{"compound": "3C-gallium monophosphide", "system": "P vacancy complexed with Cd on the Ga site", "method": "HSE06", "E(2+/0) - E_VBM [eV]": 0.29, "E_CBM - E(2+/0) [eV]": 1.94, "E(0/-) - E_VBM [eV]": 1.55, "E_CBM - E(0/-) [eV]": 0.69, "E(-/2-) - E_VBM [eV]": 1.65, "E_CBM - E(-/2-) [eV]": 0.59}
{"compound": "HgBeS2", "space_group": "Pna21", "system": "interstitial S", "method": "r2SCAN with HSE06 band edges", "E(2+/+) - E_VBM [eV]": 0.78, "E_CBM - E(2+/+) [eV]": 1.80, "E(+/0) - E_VBM [eV]": 0.80, "E_CBM - E(+/0) [eV]": 1.78}
{"compound": "NiAs-type magnesium telluride", "space_group": "P63/mmc", "system": "Sc on the Mg site", "method": "r2SCAN+rVV10 with HSE06 band edges", "E(+/0) - E_VBM [eV]": 1.50, "E_CBM - E(+/0) [eV]": 0.01}
{"compound": "MgCdSi2P4", "space_group": "I-4", "system": "P vacancy", "method": "r2SCAN with HSE06 band edges", "E(3+/2+) - E_VBM [eV]": 0.29, "E_CBM - E(3+/2+) [eV]": 1.82, "E(2+/+) - E_VBM [eV]": 0.34, "E_CBM - E(2+/+) [eV]": 1.77, "E(+/0) - E_VBM [eV]": 1.02, "E_CBM - E(+/0) [eV]": 1.09}
{"compound": "amorphous La2O3", "system": "C at an interstitial site, mean over sites", "method": "HSE06", "remark": "this method failed its lab check; a learned potential made the glass", "E(2+/2-) - E_VBM [eV]": 3.50, "E_CBM - E(2+/2-) [eV]": 1.29, "E(2+/3-) - E_VBM [eV]": 3.51, "E_CBM - E(2+/3-) [eV]": 1.28}
{"compound": "β-LiAsSe2", "system": "antisite Se on the As sublattice", "method": "HSE06", "remark": "further charges may be stable", "E(+/-) - E_VBM [eV]": 0.65, "E_CBM - E(+/-) [eV]": 0.64}
{"compound": "gamma-elemental boron", "system": "vacancy, site 4g at 0.33 0.98 0", "method": "HSE06", "E(+/0) - E_VBM [eV]": 1.07, "E_CBM - E(+/0) [eV]": 1.14, "E(0/-) - E_VBM [eV]": 1.81, "E_CBM - E(0/-) [eV]": 0.40}
{"compound": "amorphous Hf2Si2N2O5", "system": "C on the O site, mean over sites", "method": "HSE06", "remark": "this method failed its lab check in oxides; a learned potential made the glass", "E(0/2-) - E_VBM [eV]": 2.33, "E_CBM - E(0/2-) [eV]": 2.06, "E(2+/-) - E_VBM [eV]": 2.04, "E_CBM - E(2+/-) [eV]": 2.34, "E(+/2-) - E_VBM [eV]": 2.25, "E_CBM - E(+/2-) [eV]": 2.14}
{"compound": "MgCd2Se2S", "space_group": "Cmc21", "system": "Cd vacancy", "method": "HSE06", "remark": "further charges may be stable", "E(2+/0) - E_VBM [eV]": 0.86, "E_CBM - E(2+/0) [eV]": 1.60, "E(0/2-) - E_VBM [eV]": 1.13, "E_CBM - E(0/2-) [eV]": 1.33}
{"compound": "ordered Mg0.5Cd0.5O", "space_group": "Cm", "system": "Cd vacancy, site 2a at 0.51 0 0.51", "method": "HSE06", "E(-/2-) - E_VBM [eV]": 1.60, "E_CBM - E(-/2-) [eV]": 0.82}
{"compound": "polar orthorhombic hafnium dioxide", "space_group": "Pca21", "system": "H at an interstitial site complexed with Sc on the Hf site", "method": "r²SCAN", "E(+/0) - E_VBM [eV]": -0.09, "E(0/2-) - E_VBM [eV]": 3.45}
{"compound": "dipotassium tetrathionate (KS2O3)", "space_group": "Cc", "system": "Cl on the O site, site 4a at 0.12 0.06 0.44", "method": "DD-RSH-CAM", "remark": "further charges may be stable", "E(+/-) - E_VBM [eV]": 3.63, "E_CBM - E(+/-) [eV]": 3.78}